Computed values

Crystal	Symmetry	System	Theory	Result
Zn2SiO5	Imm2, no. 44	calculated at 300 K	r2SCAN	third- to second-order force ratio F3/F2 in percent at classical thermal displacements 16; percent of heat-carrying phonon scattering due to four-phonon processes 17; coherence contribution to lattice thermal conductivity in percent 4
FeYSr3O6	R-3c, no. 167	calculated at 600 K	r²SCAN+U	third- to second-order force ratio F3/F2 in percent at classical thermal displacements 19; percent of heat-carrying phonon scattering due to four-phonon processes 11; coherence contribution to lattice thermal conductivity in percent 25
Ba3La2C5O15F2	C2/m, no. 12	calculated at 300 K	r2SCAN	third- to second-order force ratio F3/F2 in percent at classical thermal displacements 14; coherence contribution to lattice thermal conductivity in percent 44
Na4Cd2Si3O10	C2/c	at 300 K	r2SCAN	third- to second-order force ratio F3/F2 in percent at classical thermal displacements 16; percent of heat-carrying phonon scattering due to four-phonon processes 14; coherence contribution to lattice thermal conductivity in percent 25
Ca6HfS8	Fm-3m	at 300 K	r2SCAN	third- to second-order force ratio F3/F2 in percent at classical thermal displacements 18; percent of heat-carrying phonon scattering due to four-phonon processes 6; coherence contribution to lattice thermal conductivity in percent 6
potassium erbium double sulfate (KEr(SO4)2)	P21/c, no. 14	calculated at 300 K	r2SCAN	third- to second-order force ratio F3/F2 in percent at classical thermal displacements 13
germanium diselenide (GeSe2)	Fdd2, no. 43	calculated at 300 K	r²SCAN+rVV10	third- to second-order force ratio F3/F2 in percent at classical thermal displacements 18; percent of heat-carrying phonon scattering due to four-phonon processes 26; coherence contribution to lattice thermal conductivity in percent 30
Mn2CaSr3O8	P4mm, no. 99	calculated at 300 K	r²SCAN+U	third- to second-order force ratio F3/F2 in percent at classical thermal displacements 14; percent of heat-carrying phonon scattering due to four-phonon processes 11; coherence contribution to lattice thermal conductivity in percent 12